DFT results

Formula; Space group; Theory; WGP extinction ratio at 193 nm [dB]; Transmission of the wire grid at 193 nm [%]
AgCdTe4; P2_1/c, #14; Meep, on r²SCAN; 20.4; 30